Calculated properties

| compound | space group | functional | cell volume (40 atoms) [Å³] |
|---|---|---|---|
| BaMgHfTiO6 | F-43m, No. 216 | PBEsol+U | 514.1 |